DFT results

orthorhombic Sr2CaMgCl8 (space group #71) by DFT-LDA -> conventional cell volume (Z = 2) 654.5 Å³